First-principles data

compound  space group  method  remark  result
MnNbCl$_6$  R3  r2SCAN+U+rVV10  the magnetic order is undecided  net moment 4.0 μB/formula unit
Ce$_2$CuO$_4$  I4/mmm  PBEsol+SOC  another spin order may be lower  total magnetic moment per formula unit 1.28 μB
Ni$_2$AuCu  P4/mmm  TPSS  another spin order may be lower  total magnetic moment 0.77 μB/formula unit
CaUSbO$_2$  I4mm  r2SCAN  -  total spin moment per formula unit 0.00 μB